Compound, Space group, Method, Result
lutetium disilicate (Lu2Si2O7), C2/m, LDA, unit cell volume (22 atoms) 269.8 Å³
Zn2GaPN4, I-4, PBEsol, cell volume (Z = 2) 169.0 Å³
YCoB2O6, P212121, r2SCAN+U, unit-cell volume (40 atoms) 359.2 Å³
FrAuS, Cmcm, r2SCAN, cell volume V (12 atoms) 474.5 Å³
Mn3B4, Immm, SevenNet-l3i5 (machine-learned potential), unit cell volume (14 atoms) 112.5 Å³; volume per atom 8.037 Å³
barium metaantimonate (BaSb2O6), P-31m, r2SCAN, unit cell volume (9 atoms) 142.5 Å³; volume per atom 15.83 Å³
ZrMoSb4, Cm, r2SCAN, unit cell volume 280.8 Å³; number of formula units Z 2
Cs3AgO2, Ibam, MS0, unit-cell volume (24 atoms) 731.5 Å³